Calculated properties

Task: estimate the DFT (r2SCAN) result for monoclinic SrAgO2 (C2/m).
Answer: shortest Ag–O bond length 2.05 Å and shortest Sr–O bond length 2.50 Å

Q: What does DFT-PBEsol give for a (11-20) slab of rhombohedral ZrNb3C3 (R3m) (6.3 Å slab)?
A: The γ_surf is 3.1 J/m^2.

Task: estimate the DFT (r2SCAN) result for tetragonal Zr8Ni3Ag (P4/mmm).
Answer: elastic constant C11 202 GPa, elastic constant C12 66.4 GPa, elastic constant C13 95.5 GPa, elastic constant C33 153 GPa, elastic constant C44 55.5 GPa and elastic constant C66 34.7 GPa

Task: estimate the r²SCAN+rVV10 with HSE06 band edges result for Rh(001) on LaAlO3(10−14) (rhombohedral perovskite structure).
Answer: electron injection barrier 2.05 eV

Task: estimate the DFT (r2SCAN) result for tetragonal Ba2InAl4Ge3 (P-4m2).
Answer: interband ε_2 at 3 eV 19 and interband ε_2 at 5 eV 5.6

Task: estimate the DFT (r2SCAN) result for orthorhombic HfNiGa2 (Cmcm).
Answer: N(E_F) with SOC 0.46 per eV per atom

Task: estimate the r²SCAN + spin-orbit coupling result for Li6BiP (R-3m).
Answer: valence-band spin-splitting energy 0.00 meV, valence-band spin-splitting constant 0.00 eV Å, energy separation of the spin-split conduction bands 0.00 meV and CB spin-splitting coefficient α 0.00 eV Å

Task: estimate the DFT (r2SCAN) result for Rb2Eu(CO3)2 (R-3m).
Answer: Rb 4p orbital occupancy per atom 6.0, barycentre of the filled part of the Rb 4p band referenced to the valence band edge E_v -13.42 eV, Eu 5d orbital occupancy per atom 0.8, barycentre of the filled part of the Eu 5d band referenced to the valence band edge E_v -7.78 eV, Eu 4f orbital occupancy per atom 7.0 and barycentre of the filled part of the Eu 4f band referenced to the valence band edge E_v -0.09 eV

Task: estimate the GFN1-xTB (tight binding) result for Ti4WC4 (I4/m).
Answer: Hill shear modulus 127.3 GPa, VRH Young's modulus 327.3 GPa, C11 457.1 GPa, C12 150.4 GPa, C13 162.8 GPa and C33 426.8 GPa

Q: What does DFT-PBEsol give for a neutral vacant arsenic site (site 5 of 5) in orthorhombic InGa6As5Sb2 (Imm2) (relative to the pure elements, supercell of 28 atoms)?
A: The ΔE_f is 2.7 eV.

Task: estimate the r²SCAN + spin-orbit coupling result for electrons in the conduction band of orthorhombic ordered Mg0.5Zn0.5O (Pna21).
Answer: S at carrier concentration 1e+18 cm⁻³ and T = 900 K -489 uV/K, S at carrier concentration 1e+19 cm⁻³ and T = 900 K -294 uV/K and S at carrier concentration 1e+20 cm⁻³ and T = 900 K -122 uV/K

Q: What does DFT (r2SCAN) give for tetragonal CaYS2 (P4/mmm)?
A: The daylight transmission at 10 nm thickness is 90 %, the bandwidth of hyperbolic dispersion is 0.00 eV and the mean interband ε″ (800–2500 nm) is 0.24.

Task: estimate the DFT (r2SCAN) result for orthorhombic La3SbN2 (Pmmn) (600 K).
Answer: intragranular κ_lat along the a axis (grain size 100 nm) 1.7 W/(m K), intragrain lattice thermal conductivity along b for a grain size of 100 nm 1.4 W/(m K) and intragranular κ_lat along the c axis (grain size 100 nm) 1.4 W/(m K)

Q: What does DFT (r2SCAN) give for tetragonal Zr2Pd2CuAgIn2 (P-4m2)?
A: The mean Bader effective charge Q_B of Zr is 1.59 e, the mean Bader effective charge Q_B of Pd is -1.14 e, the mean Bader effective charge Q_B of Cu is -0.55 e, the mean Bader effective charge Q_B of Ag is -0.63 e and the mean Bader effective charge Q_B of In is 0.14 e.

Q: What does r²SCAN+rVV10 give for tetragonal AgZn2GaS4 (I-42m)?
A: The theoretical energy gap is 2.0 eV.

Q: What does DFT (r2SCAN) give for tetragonal BaCa2Ti2O7 (I4/mmm) (remark: has imaginary modes)?
A: The high-frequency dielectric constant is 5.04, the refr. index is 2.25, the Δn is 0.026, the electronic zero-frequency reflectivity R(0) is 0.147, the α_el is 20.8 Å³ per formula unit and the wavenumber of the highest-lying longitudinal polar phonon is 773 cm^-1.